Computed values

Crystal; Space group; Theory; Volume-normalised absorption cross-section of a small spherical particle in water over 400–700 nm [μm²/μm³]; Volume-normalised absorption cross-section of a small spherical particle in water over 700–1350 nm [μm²/μm³]
tetragonal YbOs2P2; I4/mmm; r2SCAN meta-GGA; 14; 7.3
orthorhombic CaIn2GaSn; Cmcm; r2SCAN meta-GGA; 8.7; 1.8